Compound, Space group, System, Method, Remark, Result
PtCu3, Pmm2, -2% uniaxial strain along [010], DFT (r2SCAN), -, volume 12.5 Å³ per atom
Ga2AlBN4, P-42m, -, DFT (LDA), -, volume 9.6 Å³ per atom
Cs3NpSb2Te6, C2/m, -, r²SCAN+rVV10, -, ΔEf -0.89 eV/atom
La5Ru3In2, I213, -, DFT (r2SCAN), -, L* (CIELAB colour) 79; a* -1; b* 1; CIELAB chroma 1
Ba2Ir2Sn2N, C2/m, -, DFT (r2SCAN), -, calculated E_gap with SO coupling 0.00 eV
SrGeTeO6, P312, compare: elements, RPBE, -, electronic band gap from the Hammer–Hansen–Nørskov (RPBE) functional 2.91 eV
γ-magnesium orthogermanate, -, -, DFT (LDA), doubtful: it includes the strain energy of another functional's geometry, ΔEf -2.74 eV/atom
lead monoxide, Pnma, -1% biaxial strain in the (100) plane, r²SCAN+rVV10, -, lowest zone-center optical phonon frequency (negative if imaginary) 16.30 cm^-1